LaPtO$_3$ (Pbcm), evaluated at temperature T = 300 K / r2SCAN / frequency below which heat is carried (50%) 51 cm-1 / frequency below which heat is carried (90%) 156 cm-1